At the r2SCAN with HSE06 band edges level, Cl_O in TaVO5 (P21/c) (on the 4e position, fractional coordinates 0.42, 0.24, 0.55) (remark: further charges may be stable) shows an emission FWHM at 300 K for hole capture in charge state 0 of 0.73 eV.

According to r2SCAN meta-GGA, W4AlC (I422) (remark: doubtful: the cell and its end members may not have kept one structure) has a formation energy referenced to the I4/mcm phases of W2Al and W2C of 184.2 meV per atom.

According to HSE06 hybrid DFT, C16H16Br2O4S2 (C2/c) has a theoretical minimum direct energy gap of 4.66 eV and a theoretical band-gap energy (incl. SOC) of 4.63 eV.

According to DFT (PBEsol), Rh4Sn3Pb5 (P-43m) has a lowest Γ-point phonon frequency excluding acoustic modes (imaginary reported as negative) of 48.86 1/cm.

According to HSE06 hybrid DFT, C11H17NO2 (P21) has a theoretical band gap Eg of 5.23 eV.

At the r2SCAN+U level, MnVP2O7 (C2) shows an electric field gradient Vzz at Mn of 5.75 ×10²¹ V/m², a η of the EFG at Mn of 0.29, a magnitude of the Mn quadrupole coupling constant of 45.9 MHz, a highest nuclear quadrupole resonance frequency of manganese of 13.5 MHz, an electric field gradient Vzz at V of 1.29 ×10²¹ V/m² and a η of the EFG at V of 0.45.

According to r2SCAN+rVV10 with HSE06 band edges, Mg vacancy in Mg2TeSe (P3m1) (site 1a at 0 0 0, in the growth that favours it most) has an E_f(q = +2, EF = E_VBM) of 2.34 eV, an E_f(q = -1, EF = E_VBM) of 3.14 eV and an E_f(q = -2, EF = E_VBM) of 4.54 eV.

According to r2SCAN+U, LiCu2BP2O8(OH)2 (P212121) has an AFM ordering temperature (TN) of 7.4 K, a mean-field ordering temperature of 17 K, a paramagnetic Curie–Weiss temperature of -8.2 K, a magnon energy bandwidth of 11 meV, a maximum magnon propagation speed of 1.5 km/s and a lowest spin-wave speed c_min of 1.1 km/s.

At the r2SCAN meta-GGA level, CePdIn4 (Cmcm) shows a theoretical band gap Eg of 0.00 eV.

According to r2SCAN meta-GGA, TmAsSe (Pnma) has a solar energy absorption of an opaque layer of 54 %, a VLT (10 nm film) of 37 %, a spectral width of the indefinite-permittivity range of 0.00 eV and a mean ε2 over 800–2500 nm (interband only, no Drude term) of 22.

At the r2SCAN meta-GGA level, CuMn10N8 (C2/m) shows a g(EF) of 0.24 per eV per atom.

According to r2SCAN meta-GGA, Mg2PbSiP4 (I-4) has a ΔHf of -0.37 eV/atom.

According to r2SCAN+rVV10, LaY2ScSe6 (R3) has a theoretical minimum direct energy gap of 2.32 eV.

According to r2SCAN meta-GGA, MgAu4Al3 (I4/mmm) has an electric field gradient Vzz at Mg of -0.07 ×10²¹ V/m², a η of the EFG at Mg of 0.00, a magnitude of the Mg quadrupole coupling constant of 0.335 MHz and a highest nuclear quadrupole resonance frequency of magnesium of 0.101 MHz.

According to HSE06 hybrid DFT, Pt3Pd (I4/mmm) (-1.5% isotropic strain within the (001) plane) has an average volume per atom of 14.9 A^3/atom.

At the r2SCAN+rVV10 level, SnAs4Se7 (P-3m1) (remark: has imaginary modes; without LO-TO splitting) shows a top zone-centre optical mode of 245 1/cm.

According to r2SCAN meta-GGA, Y5Ir4Ag (P4/mmm) has a ΔHf of -0.78 eV/atom.

According to r2SCAN meta-GGA, Ca3RuCu2 (P21/m) has a ΔHf of 0.00 eV/atom.

At the r2SCAN+U level, CaWBO5 (C2/c) shows a theoretical minimum direct energy gap of 1.46 eV and a theoretical band-gap energy (incl. SOC) of 1.26 eV.

At the r2SCAN+rVV10 level, C6H10 (P-1) shows a Pugh's ratio B/G of 1.44, a vl of 4.24 km/s, a transverse acoustic velocity of 2.55 km/s, an average acoustic velocity of 2.82 km/s, a Debye temperature TD of 428 K and a glass limit of κ_lat of 1.4 W m-1 K-1.

At the r2SCAN+rVV10 level, C24H38Br2NiO2P2 (P-1) shows a theoretical band gap Eg of 1.95 eV.

According to r2SCAN meta-GGA, Ti5NiPd4 (P4/mmm) has a N_3d(EF) of Ti in states/(eV·Ti atom) of 1.23, a N_3d(EF) of Ni in states/(eV·Ni atom) of 0.67 and a N_4d(EF) of Pd in states/(eV·Pd atom) of 0.23.

According to r2SCAN+rVV10, Tl3Nd2DyTe6 (C2/m) has a ΔHf of -1.25 eV/atom.

According to r2SCAN+U, the (11-21) surface of CuBe4CoO6 (P63/mmc) (NSP calculation) (remark: may be polar) has a surface formation energy of 1.84 J/m2.

At the r2SCAN meta-GGA level, V_Fe^{×} in FePt4 (I4/m) (Fe-rich) shows a defect formation enthalpy ΔHf of 1.86 eV.

According to r2SCAN meta-GGA, CaHfCu2 (P4/mmm) has an average volume per atom of 19.2 A^3/atom.

At the r2SCAN meta-GGA level, AgCrUS4 (Imma) shows an average Bader charge of Ag of 0.48 e, an average Bader charge of Cr of 1.40 e, an average Bader charge of U of 2.12 e and an average Bader charge of S of -1.00 e.

According to r2SCAN meta-GGA, Ba3LaAl2O8 (P2/c) has a magnetization M of 0.00 μ_B/atom.

According to r2SCAN+rVV10, UP2S6 (P42/m) has an E above hull of 0.0 meV per atom, an atomization energy per atom of 4.32 eV/atom, a crystallographic density Dx of 3.59 g/cc and a formation energy per atom including spin-orbit coupling of -0.812 eV/atom.

At the r2SCAN+rVV10 level, RbAgZrTe3 (P21/m) shows a b-axis electron effective mass of 0.30 m₀, an effective electron mass at 4° to the a direction of 1.0 m₀ and a conduction-band effective mass at 4° from the normal to the (001) plane of 4.2 m₀.

According to r2SCAN meta-GGA, FeNiAs (P4/nmm) has a 4p orbital population per As atom (occupied states) of 3.8 and an occupied As 4p band centre relative to EF of -4.66 eV.

According to r2SCAN meta-GGA, Gd2TiO5 (Pnma) has a per cent change in a-axis length for a unit-cell volume change of 1 per cent of 0.43, a percentage b-axis strain at 1% volumetric strain of 0.28 and a relative change in cell parameter c (%) for a relative volume change of 1% of 0.28.